{"formula": "Ta6Mo5Pd", "sg": "Immm, no. 71", "xc": "r²SCAN", "lightness (L*)": 82, "CIE a*": 0.00, "b* coordinate in CIELAB colour space": 4, "CIELAB chroma C*": 4}
{"formula": "Ba2CuZn3", "sg": "Fmmm, no. 69", "xc": "r²SCAN", "lightness (L*)": 87, "CIE a*": -3, "b* coordinate in CIELAB colour space": 12, "CIELAB chroma C*": 13}
{"formula": "SrCaIrZn", "sg": "R3m, no. 160", "xc": "r2SCAN+rVV10", "lightness (L*)": 74, "CIE a*": 4, "b* coordinate in CIELAB colour space": -7, "CIELAB chroma C*": 8}
{"formula": "CaAu2Zn4", "sg": "P4_2/mnm, no. 136", "xc": "r²SCAN", "lightness (L*)": 84, "CIE a*": 2, "b* coordinate in CIELAB colour space": 1, "CIELAB chroma C*": 2}